{"formula": "Li12RhZn6", "sg": "R-3", "xc": "r2SCAN+rVV10", "net magnetization [μ_B/atom]": 0.00}
{"formula": "Br8Cu3Tl2", "sg": "C2/m", "xc": "r2SCAN+U+rVV10", "optical reflectivity R at 450 nm [%]": 8, "optical reflectivity R at 550 nm [%]": 14, "optical reflectivity R at 633 nm [%]": 29, "optical reflectivity R at 650 nm [%]": 30}
{"formula": "Cl18K2MnNb6", "sg": "R-3", "xc": "HSE06 hybrid DFT", "computed direct gap E_g^dir [eV]": 1.57}
{"formula": "La2Pt4NiGa3", "sg": "C222", "case": "Pb substituting for Ga (5-fold site), 1 in 9", "xc": "DFT (PBEsol)", "ΔE_sub [eV]": 1.45}
{"formula": "alpha-F4PbSn", "xc": "r2SCAN+rVV10", "lead 6s occupation number per atom": 1.9, "occupied Pb 6s band center relative to the valence band maximum [eV]": -5.75, "lead 6p occupation number per atom": 0.7, "occupied Pb 6p band center relative to the valence band maximum [eV]": -4.67, "tin 5s occupation number per atom": 1.6, "occupied Sn 5s band center relative to the valence band maximum [eV]": -3.20}
{"formula": "2D heterostructure MoSe2/WS2", "xc": "r2SCAN+rVV10", "E_b [meV Å⁻²]": 17.5, "interlayer spacing [Å]": 3.49, "interfacial dipole [eV]": -0.0110}
{"formula": "Au4Ge4La3", "sg": "Immm", "xc": "r2SCAN meta-GGA", "lightness (L*)": 75, "CIE 1976 a* coordinate": 1, "colour coordinate b*": 2, "chroma (C*_ab)": 2}
{"formula": "AsRuV", "sg": "Pnma", "xc": "DFT (PBEsol)", "maximum local magnetic moment [μ_B]": 1.03, "net magnetization [T]": 0.00, "magnitude of the spin polarization at the Fermi level [%]": 0.00, "energy by which FM order is favored over the best competing order [meV per magnetic atom]": -30}
{"formula": "bridgmanite (MgO3Si)", "case": "substitutional P on the Si site (PSi)", "xc": "r2SCAN with HSE06 band edges", "emission linewidth at 300 K for hole capture by the -1 charge state [eV]": 0.93}
{"formula": "orthorhombic ZnGeN2", "sg": "Pna21", "case": "(010) surface, 6.4 Å film", "xc": "LAK", "surface ionization energy [eV]": 6.20}
{"formula": "Au2InSb (11-20) surface", "sg": "P-6m2", "case": "8.6 Å film", "xc": "HSE06 hybrid DFT", "vacuum work function [eV]": 4.51}
{"formula": "NiS5Ta2", "sg": "Cmcm", "xc": "r2SCAN+rVV10", "nickel 3d occupation number per atom": 8.7, "E_F-referenced center of mass of the occupied Ni 3d partial DOS [eV]": -2.38, "tantalum 5d occupation number per atom": 3.7, "sulfur 3p occupation number per atom": 4.5, "E_F-referenced center of mass of the occupied S 3p partial DOS [eV]": -3.88}